Simulation summary

We ran DFT-r2SCAN on LaY2Mg6 (space group P6/mmm, no. 191) and found that its C11 is 88.9 GPa, its C12 is 18.2 GPa, its C13 is 20.2 GPa, its C33 is 55.5 GPa and its C44 is 19.2 GPa.
We ran DFT-r2SCAN on TiTaB4 (space group P6/mmm) and found that its C11 is 670 GPa, its C12 is 98.9 GPa, its C13 is 150 GPa, its C33 is 472 GPa and its C44 is 260 GPa.
We ran DFT-r2SCAN on Hf4PdPt3 (space group Pm) and found that its C11 is 276 GPa, its C12 is 150 GPa, its C13 is 137 GPa, its C22 is 288 GPa, its C23 is 164 GPa and its C33 is 205 GPa.
When PdPtBi (space group C2/m, no. 12) is calculated with DFT-r2SCAN, the C11 is 147 GPa, the C12 is 85.1 GPa, the C13 is 81.2 GPa, the C22 is 123 GPa, the C23 is 72.6 GPa and the C33 is 88.6 GPa.
We ran DFT-r2SCAN on IrPdB (space group P2_1/m, no. 11) and found that its C11 is 371 GPa, its C12 is 217 GPa, its C13 is 143 GPa, its C22 is 268 GPa, its C23 is 120 GPa and its C33 is 418 GPa.
When C12H12ClNO3 (space group P-1, no. 2) is calculated with r2SCAN+rVV10, the C11 is 25.3 GPa, the C12 is 6.5 GPa, the C13 is 12.0 GPa, the C22 is 16.8 GPa, the C23 is 7.3 GPa and the C33 is 49.5 GPa.
We ran DFT-r2SCAN on Mg2Ti3O8 (space group C2/m, no. 12) and found that its C44 is 84.2 GPa, its C55 is 56.7 GPa, its C66 is 17.9 GPa, its C15 is 26.9 GPa, its C25 is -7.3 GPa and its C35 is -64.9 GPa.
When V(PO4)F (space group P-1, no. 2) is calculated with r2SCAN+U, the C45 is 23.9 GPa, the C46 is -4.8 GPa and the C56 is -10.5 GPa.